Formula	Symmetry	Method	Result
Tl2Pb2Ge2O7	P-3m1, no. 164	r²SCAN	cell volume V (13 atoms) 237.1 Å³
VRhSb	F-43m, no. 216	MACE-MPA-0 (machine-learned potential)	cell volume V 225.2 Å³; number of atoms in the cell 12